r²SCAN run on weberite-type Y3TaO7 (C2221) finished: unit cell volume (44 atoms) = 586.0 Å³
DFT-LDA run on GaS (Pnnm) finished: unit cell volume (Z = 4) = 152.6 Å³